First-principles data

crystal & space group & method & result \\
\hline
HfZr₂N₃ & No. 12 & DFT-PBE & cell volume V (Z = 4) 287.9 Å³ \\
CsPt2Se3 & R-3m & PET-MAD-S 1.6 (machine-learned potential) & conventional cell volume (hexagonal axes, Z = 6) 1059 Å³ \\
LiIn & Pm-3m & optB88-vdW & cell volume V (Z = 1) 39.87 Å³; volume per atom 19.94 Å³ \\
Sc₄HfCd & No. 123 & r2SCAN+rVV10 & cell volume V (6 atoms) 139.2 Å³ \\